{"compound": "defect chalcopyrite ZnIn₂Te₄(100) with a rutile-type IrO₂(110) overlayer", "method": "r2SCAN+rVV10", "remark": "this method failed a lab check: work of separation", "work of separation [J/m²]": 1.38}
{"compound": "Pb(111) on GaN(10−10) (wurtzite structure)", "method": "r2SCAN+rVV10", "remark": "this method failed its lab check", "work of separation [J/m²]": 0.95, "work of adhesion (at most twice the metal's surface energy) [J/m²]": 0.93, "contact angle [degrees]": 0}
{"compound": "orthorhombic SrSn(010) with a cubic RhSi(110) overlayer", "method": "r2SCAN+rVV10", "work of separation [J/m²]": 1.54, "shortest distance across [Å]": 2.76, "contact potential [eV]": 3.06}
{"compound": "tetragonal InGaAs₂(001) [zincblende (100)] with an orthorhombic SrHfO₃(010) overlayer", "method": "r2SCAN+rVV10", "work of separation [J/m²]": 1.33, "shortest distance across [Å]": 1.87, "interface dipole [eV]": -1.01}
{"compound": "CsCl-type YAg(100) with a cubic ScS(100) overlayer", "method": "r2SCAN+rVV10", "work of separation [J/m²]": 2.04, "shortest distance across [Å]": 2.68, "contact potential [eV]": -0.588}
{"compound": "orthorhombic Rh₂S₃(100) with a cubic ZnTe(100) overlayer", "method": "r2SCAN+rVV10", "work of separation [J/m²]": 1.09, "shortest distance across [Å]": 2.43, "interface dipole [eV]": -0.51}
{"compound": "cubic SrSe(100) with a tetragonal InGaAs₂(100) [zincblende (110)] overlayer", "method": "r2SCAN+rVV10", "work of separation [J/m²]": 0.386, "shortest distance across [Å]": 2.80, "interface dipole [eV]": 1.07}
{"compound": "trigonal MgCl₂(0001) with a cubic CdSe(110) overlayer", "method": "r2SCAN+rVV10", "work of separation [J/m²]": 0.14, "shortest distance across [Å]": 3.46, "interface dipole [eV]": 0.11}
{"compound": "orthorhombic PtSi(011) with a bct In(101) overlayer", "method": "r2SCAN+rVV10", "work of separation [J/m²]": 1.57, "shortest distance across [Å]": 2.64, "contact potential [eV]": -1.05}
{"compound": "P42/n Hf3Ge(110) on F-43m GaP(110)", "method": "r2SCAN+rVV10", "remark": "this method failed a lab check: work of separation", "work of separation [J/m²]": 3.09}
{"compound": "zircon-type HfSiO₄(100) with an orthorhombic BaZnF₄(010) overlayer", "method": "r2SCAN+rVV10", "work of separation [J/m²]": 0.925, "shortest distance across [Å]": 2.16, "interface dipole [eV]": -1.44}
{"compound": "rhombohedral RbSmO₂(0001) with a tetragonal Cu₂HgSiTe₄(001) overlayer", "method": "r2SCAN+rVV10", "work of separation [J/m²]": 0.235, "shortest distance across [Å]": 3.51, "interface dipole [eV]": 2.19}
{"compound": "PbF₂(111) (fluorite type) covered by CuZn(110)", "method": "r2SCAN+rVV10", "remark": "this method failed a lab check: a work of adhesion's change between two substrates", "work of separation [J/m²]": 0.58, "work of adhesion (at most twice the metal's surface energy) [J/m²]": 0.58, "contact angle [degrees]": 130}
{"compound": "tetragonal V₃B₂(100) with a hexagonal Dy(0001) overlayer", "method": "r2SCAN+rVV10", "work of separation [J/m²]": 3.74, "shortest distance across [Å]": 2.64, "contact potential [eV]": -0.275}
{"compound": "cubic TiN(100) with a MgCu2-type NdPt₂(100) overlayer", "method": "r2SCAN+rVV10", "work of separation [J/m²]": 1.73, "shortest distance across [Å]": 2.16, "contact potential [eV]": 1.51}
{"compound": "Cu3Au-type VIr₃(100) with an orthorhombic TiSi(001) overlayer", "method": "r2SCAN+rVV10", "work of separation [J/m²]": 4.95, "shortest distance across [Å]": 2.35, "contact potential [eV]": -1.28}